First-principles data

We ran r2SCAN+rVV10 on W2IrNi (Pmmm, no. 47) and found that its mean atomic volume is 14.0 Å^3/atom.
We ran r2SCAN+rVV10 on amorphous In13Ge25Se62 (at.%) (remark: a learned potential made the glass) and found that its harmonic specific heat at 100 K is 0.212 kJ/(kg K), its harmonic specific heat at 150 K is 0.253 kJ/(kg K), its harmonic specific heat at 200 K is 0.272 kJ/(kg K), its harmonic specific heat at 250 K is 0.283 kJ/(kg K), its harmonic specific heat at 300 K is 0.289 kJ/(kg K) and its harmonic specific heat at 400 K is 0.295 kJ/(kg K).
When CuCrSbO6 (P4_2nm, no. 102) is calculated with r2SCAN+U, the phonon free energy at 50 K is 73 meV atom⁻¹, the phonon free energy at 100 K is 73 meV atom⁻¹, the phonon free energy at 200 K is 66 meV atom⁻¹, the phonon free energy at 298 K is 53 meV atom⁻¹, the phonon free energy at 600 K is -22 meV atom⁻¹ and the phonon free energy at 1000 K is -176 meV atom⁻¹.
We ran r2SCAN on Fe2Ge (P-3m1, no. 164) and found that its bare conduction-electron plasma energy Ep is 5.27 eV, its smallest eigenvalue of the unscreened plasma frequency tensor is 4.58 eV, its energy of the lowest plasmon mode is 20.22 eV, its LSPR quality factor −ε′/ε″ (λ = 633 nm) is 0.05, its solar absorptance of an opaque sample is 39 % and its visible light transmittance of a 10 nm film is 23 %.
We ran r2SCAN+rVV10 on La3Pt3Bi4 (I-43d, no. 220) and found that its Fermi-level density of states is 0.76 per eV per atom.
When Ir2Al2Si (P-3m1) is calculated with r2SCAN, the small-sphere absorption in water over the 400–700 nm range is 18 μm²/μm³ and the small-sphere absorption in water over the 700–1350 nm range is 8.1 μm²/μm³.
We ran r2SCAN on Zn2SnGeN4 (Pmn2_1, no. 31) and found that its powder d_eff is 2.75 pm/V, its max. d_SHG (all polarizations parallel) is 4.67 pm/V and its Miller coefficient is 0.019 pm/V.
As measured, SrCO3 (strontianite, Pnma) has a formation enthalpy of -1218 kJ/mol (298 K). We ran r2SCAN on post-aragonite SrCO3 (Pmmn) and found that its formation energy per atom is -2.37 eV/atom.
When the (101) surface of Nb2Rh2GaSb (I-42d, no. 122) (outermost layer half a layer of Rh, subsurface NbSb, Rh and NbGa) is calculated with r2SCAN, the averaged surface energy E_surf is 2.09 J/m2 and the mean direction-averaged surface stress (tensile positive) is 3.0 N/m.
We ran r2SCAN on Ba7In13 (P-3m1, no. 164) and found that its maximum ρλ over the transport axes is 50.4 ×10⁻¹⁶ Ω m².
We ran HSE06 on SrPbHgO2ICl (Cm, no. 8) and found that its calculated smallest direct gap is 3.703 eV.
When interstitial H in PbFCl-type yttrium sulfofluoride (in the growth that favours it most) is calculated with r2SCAN with HSE06 band edges, the midgap formation energy is 1.32 eV.